First-principles data

Crystal & Symmetry & System & Method & Remark & Result \\
\hline
platinum (Pt) & - & +1.2% biaxial strain in the (001) plane & MACE-MPA-0 (machine-learned potential) & - & energy relative to the unstrained structure 2.044 meV per atom; average in-plane stress (tensile positive) 1.659 GPa \\
LiPbO$_2$H & P4/nmm, no. 129 & - & rev-vdW-DF2 & - & theoretical density 6.76 g/cm³; E$_{compound}$ − E$_{competing}$ phases -1 meV per atom \\
Mo$_2$SSe$_3$ & P3m1, no. 156 & $\mathrm{Sb_{Se}}$ (site 2 of 3), 1 in 12 & rev-vdW-DF2 & - & theoretical maximum gap around the Fermi energy 0.542 eV; theoretical electronic gap between occupied and empty levels 0.000 eV \\
La2Lu2Hf3O12 & P-1 & - & PBE & - & formation energy -3.47 eV per atom \\
AgAl4 & P63/mmc & - & r2SCAN+rVV10 & - & signed spin polarisation of the current (majority +, minority −) 0.0 %; v$_F$ (rms) 11.26 10⁵ m/s; ħω_p (minimum over directions) 7.55 eV; electron mean free path–resistivity product λρ_0 9.4 10⁻¹⁶ Ω m²; ρ × λ (best axis) 8.3 10⁻¹⁶ Ω m²; ρ × λ (worst-case axis) 10.1 10⁻¹⁶ Ω m² \\
PtThAsN & P4/nmm, no. 129 & - & r2SCAN & - & signed spin polarisation of the current (majority +, minority −) 0.0 % \\
MoCrAl$_2$O$_6$ & R3, no. 146 & - & r2SCAN+U & - & net spin moment 0.00 Bohr magnetons per atom \\
AlRe$_2$W & Fm$\bar{3}$m, no. 225 & - & r2SCAN & - & formation energy -0.18 eV per atom \\
AuAg2In & P-6m2 & - & PBEsol & doubtful & DOS within ~0.2 eV of E$_F$ 0.309 states/eV per atom; ⟨v$_F$⟩ 8.687 10⁵ m/s \\
lanthanum tritelluride (LaTe$_3$) & Cmcm, no. 63 & - & rev-vdW-DF2 & - & single-layer E$_{vac}$ − E$_{VBM}$ (E$_{vac}$ − E$_F$ for a metal) 5.25 eV; vacuum level difference across the freestanding monolayer 0.00 eV; theoretical E$_g$(monolayer) − E$_g$(bulk) 0.00 eV; isolated-layer net areal moment density m/A 0 μB per nm² \\
ZnAgLuS$_3$ & R3m, no. 160 & - & HSE06 & - & theoretical band-gap energy 2.42 eV \\
Sr2YNbO6 & P21/c & - & r2SCAN & - & net spin moment 0.00 Bohr magnetons per atom \\
In$_2$KS$_3$ & P$\bar{3}$m1, no. 164 & - & r2SCAN+rVV10 & - & width of the transparency window above the lowest plasmon 1.18 eV; width of the energy window where the principal components of Re ε differ in sign 1.12 eV; chroma C* 7; CIELAB lightness 49; CIELAB red–green component -5; colour coordinate b* -4 \\
V3Mn6AlSi2 & Immm & - & r2SCAN & - & net spin moment 1.15 Bohr magnetons per atom \\
AlGa$_5$P$_5$As & Cm, no. 8 & at 1.5 GPa & HSE06@PBE & - & theoretical smallest direct gap 1.618 eV \\
As7 Cs1 K1 Rb1 & P1 & - & r2SCAN & - & theoretical density 3.46 g/cm³; cohesive energy 2.66 eV per atom \\
HfCaK$_2$Se$_4$ & P2/c, no. 13 & - & r2SCAN+rVV10 & - & theoretical density 4.64 g/cm³; cohesive energy 4.47 eV per atom \\
orthorhombic tungsten diphosphide & - & - & phonons alone in r2SCAN, at 300 K & - & electron mean free path λ at 300 K (r2SCAN) 16.8 nm \\
HgAs$_2$ & I4$_1$22, no. 98 & - & r2SCAN+rVV10 & - & theoretical density 7.66 g/cm³; cohesive energy 2.25 eV per atom; density of states at the Fermi level 0.11 per eV per atom \\
Tl3Au4Te3 & P21/m & - & PBEsol & - & theoretical density 10.76 g/cm³; density of states at the Fermi level 0.18 per eV per atom \\
GeSiC$_2$ & R3m, no. 160 & -3.6% biaxial strain in the (11-20) plane, other dimensions held & SevenNet-l3i5 (machine-learned potential) & - & energy relative to the unstrained structure 44.82 meV per atom; average in-plane stress (tensile positive) -18.31 GPa \\
BiSbSeTe2 & R3m & sheet, 1 layer & PET-MAD-S 1.6+D3(BJ) (machine-learned potential) & - & cleaving energy 0.35 J/m² \\
ReMnRa$_2$O$_6$ & R$\bar{3}$m, no. 166 & - & r2SCAN & - & theoretical density 9.02 g/cm³; E$_{compound}$ − E$_{competing}$ phases 18 meV per atom; cohesive energy 5.49 eV per atom; density of states at the Fermi level 0.28 per eV per atom \\
HfBCl & Cmcm & - & r2SCAN+rVV10 & - & theoretical density 7.58 g/cm³; cohesive energy 6.10 eV per atom; density of states at the Fermi level 0.162 per eV per atom \\